First-principles data

We ran SCAN on Bi2FeAlO6 [C2/m] (remark: doubtful; other calculations of this phase find no net moment) and found that its magnetic moment is 4.66 μB/formula unit.